Simulation summary

Formula, Symmetry, Method, Remark, Magnetic moment [μB/formula unit]
Ti5Ga6, "Immm, orthorhombic", DFT (r2SCAN), -, 0.00
Li4Co3H12, "Im-3m, cubic", DFT (r2SCAN), -, 1.00
Sr2CoZnO2S2, "P3m1, trigonal", TPSS, other calculations of this phase find no net moment, 3.00
TiO2, "Pn-3m, cubic", DFT (r2SCAN), -, 0.00
PbMnO2, "Pnma, orthorhombic", r²SCAN+U, -, 0.00
Ra2Pa2O7, "Imma, orthorhombic", DFT (r2SCAN), -, 0.00
NaMnF4, "C2/c, monoclinic", r²SCAN+U, -, 0.00
Li2SnSe3, Cc, r²SCAN+rVV10, -, 0.00
Cu2ZnSnS4, "Pm, monoclinic", DFT (r2SCAN), -, 0.00
MgIrSi, "Pnma, orthorhombic", DFT (PBEsol), -, 0.00
NpGa4, Imma, DFT (r2SCAN), -, 0.00
Ba2SrTeO6, "R-3, rhombohedral", r²SCAN+rVV10, -, 0.00
UAu2, "Cmcm, orthorhombic", WC, another spin order may be lower, 2.61
Ti3Mn, "Pm-3m, cubic", DFT (LDA), another spin order may be lower, 1.41
Li2SrGeTe4, "I-42m, tetragonal", HSE06+D3, -, 0.00
ZrIn3, "I4/mmm, tetragonal", DFT (r2SCAN), -, 0.00
PbThF6, "P321, trigonal", DFT (r2SCAN), -, 0.00
Fe(OH)Cl, P-3m1, r²SCAN+rVV10, -, 0.00
CsFe2As2, "I4/mmm, tetragonal", DFT (r2SCAN), other calculations of this phase find no net moment, 3.03
In6TeO12, "R-3, rhombohedral", DFT (r2SCAN), -, 0.00
UOCl3, "P4_2/mnm, tetragonal", r²SCAN+rVV10, -, 0.00
Li2Mn3N3, Pmmn, DFT (r2SCAN), -, 0.00
TmPd2Si2, "I4/mmm, tetragonal", DFT (PBEsol), other calculations of this phase find no net moment, 1.37
Nd2Be2O5, "C2/c, monoclinic", DFT (r2SCAN), 4f moments left out, 0.00